Simulation summary

We ran HSEsol on half-Heusler ErNiBi (space group F-43m) and found that its volume of the unit cell (Z = 4) is 253.6 Å³.

We ran HSE on Al5Mg2Ba2LiN8 (space group P-1) and found that its cell volume is 446.4 Å³ and its number of atoms in the cell is 36.

We ran r²SCAN on TiMo2Sb (space group Ama2) and found that its cell volume (16 atoms) is 264.3 Å³ and its volume per atom is 16.52 Å³.

We ran r2SCAN+rVV10 on CuRbBr3 (space group Pbcn) and found that its conventional cell volume is 577.2 Å³, its number of formula units Z is 4 and its volume per atom is 28.86 Å³.

When ZnS (space group P3m1) is calculated with Stillinger-Weber (force field), the unit cell volume (Z = 10) is 395.0 Å³ and the volume per atom is 19.75 Å³.

When Ba2MgAu3Sb4 (space group P-4m2) is calculated with r2SCAN+rVV10, the unit cell volume is 269.2 Å³, the number of formula units Z is 1 and the volume per atom is 26.92 Å³.

When Zn5STe4 (space group R3m) is calculated with PET-MAD-S 1.6 (machine-learned potential), the cell volume V (hexagonal axes) is 800.6 Å³ and the number of formula units Z is 3.

When Ni2GeSi (space group P2_1/m) is calculated with GGA-PBEsol, the volume of the conventional unit cell is 99.85 Å³ and the number of formula units Z is 2.

We ran MS2 on Al3P2As (space group P3m1) and found that its cell volume (Z = 1) is 127.8 Å³.

When HfTaB3 (space group Cmcm) is calculated with r²SCAN, the conventional cell volume is 208.2 Å³ and the number of formula units Z is 4.

When CdPd2LuSb2 (space group R3m) is calculated with r²SCAN, the unit cell volume (hexagonal axes) is 404.3 Å³, the number of formula units Z is 3 and the volume per atom is 22.46 Å³.

When HfF2I2 (space group Cmmm) is calculated with PBE+D3(BJ), the cell volume is 309.1 Å³, the number of atoms in the cell is 10 and the volume per atom is 30.91 Å³.

We ran PBE+D3(BJ) on CdHgTe2 (space group P-4m2) and found that its conventional cell volume is 140.9 Å³, its number of atoms in the cell is 4 and its volume per atom is 35.22 Å³.

When Ga3RhLa (space group I4mm) is calculated with PET-OMat-S (machine-learned potential), the unit-cell volume (10 atoms) is 202.1 Å³.

When CuAu-type GaInP2 is calculated with GGA-PBEsol, the unit cell volume (4 atoms) is 90.53 Å³.

We ran r2SCAN+SOC on Ge3TaC (space group Pm-3m) and found that its volume of the unit cell is 76.08 Å³ and its number of formula units Z is 1.

When NaBC2O6 (space group I-42d) is calculated with HSE, the unit-cell volume (40 atoms) is 482.0 Å³.

When NiFeMg6O8 (space group Fm-3m) is calculated with SevenNet-l3i5 (machine-learned potential) (remark: not the ground state), the unit cell volume is 621.3 Å³ and the number of atoms in the cell is 64.

We ran GGA-PBE on Be2IrRu (space group Fm-3m) and found that its cell volume (Z = 4) is 173.9 Å³ and its volume per atom is 10.87 Å³.

We ran r2SCAN+rVV10 on Sn2Ni2Pr (space group I4/mmm) and found that its volume of the conventional unit cell is 201.5 Å³ and its number of atoms in the cell is 10.

When AlGe2Si2As (space group Pmn2_1) is calculated with r2SCAN+rVV10, the unit cell volume (36 atoms) is 780.8 Å³.

We ran r²SCAN on YSb2O4Cl (space group P42_12) and found that its cell volume is 535.4 Å³, its number of atoms in the cell is 32 and its volume per atom is 16.73 Å³.

When GaTaRh2 (space group I4/mmm) is calculated with r²SCAN, the unit cell volume is 117.3 Å³ and the number of formula units Z is 2.

We ran GGA-PBEsol on Lu5N3O3 (space group Pmm2) and found that its unit cell volume is 198.9 Å³ and its number of atoms in the cell is 11.